According to r2SCAN, FeCrSi [F-43m] has a conventional cell volume (Z = 4) of 149.8 Å³.
According to MS-PBEl, infinite-layer CuCaO2 has a unit cell volume (Z = 1) of 48.43 Å³ and a volume per atom of 12.11 Å³.
According to PBE, PdNiCoWSi8 [R3m] has a unit cell volume (hexagonal axes, 36 atoms) of 524.7 Å³.
At the SevenNet-l3i5 (machine-learned potential) level, cubic BiRb3 shows a unit-cell volume of 765.9 Å³ and a number of formula units Z of 4.